Computed values

[r2SCAN meta-GGA] VS2I2 [P-1]: net magnetic moment = 0.00 μB/formula unit
[HSEsol] Ag3Sn3Ge2P6 [I-43m]: net magnetic moment = 0.00 μB/formula unit
[HSEsol] Cs2CaCl4 [I4/mmm]: net magnetic moment = 0.00 μB/formula unit
[r2SCAN meta-GGA] Sr5FeMo4O15 [C2/m] (remark: the magnetic order is undecided): net magnetic moment = 0.00 μB/formula unit
[AM05] Co3Cu2 [C2/m] (remark: another spin order may be lower): net magnetic moment = 4.70 μB/formula unit
[r²SCAN+U] Ca12Co7FeO24 [P2]: net magnetic moment = 1.00 μB/formula unit
[r2SCAN meta-GGA] Na3MoO4Cl [P-43m]: net magnetic moment = 0.00 μB/formula unit
[r2SCAN meta-GGA] La2B4O9 [P-1]: net magnetic moment = 0.00 μB/formula unit